Computed values

tetragonal MnPd(001) contact on rhombohedral CuAlO2(01-12) / r²SCAN+rVV10 with HSE06 band edges (remark: this method failed a lab check: a barrier's change between two metals on one substrate) / n-type SBH: 1.03 eV / p-type SBH: 2.47 eV
F-43m NiMnSb(110) on Imma SiB3(110) / r²SCAN+rVV10 with HSE06 band edges (remark: this method failed a lab check: a barrier's change between two metals on one substrate) / n-type SBH: 1.02 eV / p-type SBH: 1.17 eV
Mg in place of Ga at the interface of ErAs(001) on GaAs(001), ending in As, 1.56×10¹⁴ per cm² / r2SCAN (remark: the Fermi level reaches a band edge; an idealized interface; this method failed its lab check on Si and Ge) / electron injection barrier at the contact: 0.98 eV / hole Schottky barrier height: -0.02 eV
interface between MnSi and Si(100), with interfacial Pt / r²SCAN with HSE06 band edges (remark: this method failed its lab check) / n-type SBH: 0.70 eV / p-type SBH: 0.42 eV
interface between Zr3Si2 and Si(111), with interfacial O / r²SCAN with HSE06 band edges (remark: this method failed its lab check) / n-type SBH: 0.32 eV / p-type SBH: 0.80 eV
monolayer MoSi2N4 on Os(0001) / r²SCAN+rVV10 with HSE06 band edges (remark: this method failed a lab check: a barrier's change between two contacts, against spectra) / n-type SBH: 1.009 eV / p-type SBH: 1.368 eV
interface between YAg and InP(100) / r²SCAN with HSE06 band edges (remark: this method failed its lab check) / n-type SBH: -0.13 eV / p-type SBH: 1.46 eV
Ru on GaN(10-10) / r²SCAN with HSE06 band edges (remark: this method failed its lab check) / n-type SBH: 1.32 eV / p-type SBH: 1.83 eV [experiment: Ru on GaN: Schottky barrier for electrons 0.73 eV (n-type, Pt/Ru bilayer contact, I-V)]
ScGe on Ge(110) / r²SCAN with HSE06 band edges / n-type SBH: 0.597 eV / p-type SBH: 0.0553 eV
Pm-3m YMg(110) on Ia-3 Y2O3(110) / r²SCAN+rVV10 with HSE06 band edges (remark: this method failed a lab check: a barrier's change between two metals on one substrate) / n-type SBH: 0.91 eV / p-type SBH: 4.77 eV
interface between CuAl and 4H-SiC(000-1) / r²SCAN with HSE06 band edges (remark: this method failed its lab check) / n-type SBH: 2.46 eV / p-type SBH: 0.68 eV
monolayer MoSe2 on ZrTe2 / r²SCAN+rVV10 with HSE06 band edges (remark: this method failed a lab check: a barrier's change between two contacts, against spectra) / n-type SBH: 1.158 eV / p-type SBH: 0.647 eV
Rh2Sb on GaN(0001) / r²SCAN with HSE06 band edges (remark: this method failed its lab check) / n-type SBH: 0.88 eV / p-type SBH: 2.27 eV
monolayer GaTe contacted by W(110) / r²SCAN+rVV10 with HSE06 band edges (remark: this method failed a lab check: a barrier's change between two contacts, against spectra) / n-type SBH: 0.705 eV / p-type SBH: 1.42 eV
bcc Ra(110) contact on tetragonal GeO2(100) / r²SCAN+rVV10 with HSE06 band edges (remark: this method failed a lab check: a barrier's change between two metals on one substrate) / n-type SBH: 0.23 eV / p-type SBH: 3.52 eV
cubic VN(100) contact on trigonal Te(10-10) / r²SCAN+rVV10 with HSE06 band edges (remark: this method failed a lab check: a barrier's change between two metals on one substrate) / n-type SBH: 0.17 eV / p-type SBH: 0.24 eV
amorphous Si2Tb2O7/GaN / r²SCAN with hybrid band edges (remark: a learned potential made the glass; this method failed a lab check: barrier for electrons; 4f levels left out) / electron injection barrier: 2.979 eV
interface between ZrSi2 and Si(100), with interfacial Ba / r²SCAN with HSE06 band edges (remark: this method failed its lab check) / n-type SBH: 0.30 eV / p-type SBH: 0.82 eV
monolayer GaS contacted by PdTe2 / r²SCAN+rVV10 with HSE06 band edges (remark: this method failed a lab check: a barrier's change between two contacts, against spectra) / n-type SBH: 1.11 eV / p-type SBH: 2.16 eV
monolayer Sb2Te3 contacted by Mo(100) / r²SCAN+rVV10 with HSE06 band edges (remark: the sheet didn't stay whole; this method failed a lab check: a barrier's change between two contacts, against spectra) / n-type SBH: -0.220 eV / p-type SBH: 0.954 eV
hexagonal LaCu2(0001) contact on ferroelectric orthorhombic HfO2(100) / r²SCAN+rVV10 with HSE06 band edges (remark: this method failed a lab check: a barrier's change between two metals on one substrate) / n-type SBH: 1.11 eV / p-type SBH: 4.93 eV
interface between VNi3 and GaP(100) / r²SCAN with HSE06 band edges (remark: this method failed its lab check) / n-type SBH: 1.28 eV / p-type SBH: 0.96 eV
TiSi on GaSb(001) / r²SCAN with HSE06 band edges (remark: this method failed a lab check: a barrier's change between two contacts on one III–V crystal; this method failed a lab check: a barrier's change between two nitrides or other such compounds on Si or Ge) / n-type SBH: 0.39 eV / p-type SBH: 0.15 eV
Fm-3m ZrC(100) on Fm-3m Li3Sb(111) / r²SCAN+rVV10 with HSE06 band edges (remark: this method failed a lab check: a barrier's change between two metals on one substrate) / n-type SBH: 1.09 eV / p-type SBH: -0.0585 eV
interface between Zr5Si3 and O-terminated diamond(111) / r²SCAN with HSE06 band edges (remark: this method failed its lab check) / n-type SBH: 3.67 eV / p-type SBH: 1.63 eV
cubic RhSi(100) contact on tetragonal MgF2(100) / r²SCAN+rVV10 with HSE06 band edges (remark: this method failed a lab check: a barrier's change between two metals on one substrate) / n-type SBH: 2.57 eV / p-type SBH: 7.06 eV
cubic CoSi(100) contact on orthorhombic Ba2PdF6(100) / r²SCAN+rVV10 with HSE06 band edges (remark: this method failed a lab check: a barrier's change between two metals on one substrate) / n-type SBH: 1.03 eV / p-type SBH: 2.99 eV
tetragonal PdHg(101) contact on tetragonal AgYTe2(100) / r²SCAN+rVV10 with HSE06 band edges (remark: this method failed a lab check: a barrier's change between two metals on one substrate) / n-type SBH: 0.96 eV / p-type SBH: 0.47 eV
Pm-3m RuAl(110) on Pm-3m SrTiO3(100) / r²SCAN+rVV10 with HSE06 band edges (remark: this method failed a lab check: a barrier's change between two metals on one substrate) / n-type SBH: 0.285 eV / p-type SBH: 3.05 eV
interface between CoSi2 and ZnS(110) / r²SCAN with HSE06 band edges (remark: this method failed a lab check: a barrier's change between two contacts on one III–V crystal; this method failed a lab check: a barrier's change between two nitrides or other such compounds on Si or Ge) / n-type SBH: 1.52 eV / p-type SBH: 1.84 eV
film of Pt3Sn(111) on AlF3(11−20) (rhombohedral trifluoride structure) / r²SCAN+rVV10 with HSE06 band edges / n-type SBH: 1.89 eV
P63/m Nb3Te4(10-10) on Pnma GdAlO3(001) / r²SCAN+rVV10 with HSE06 band edges (remark: this method failed a lab check: a barrier's change between two metals on one substrate; 4f levels left out) / n-type SBH: 3.03 eV / p-type SBH: 3.80 eV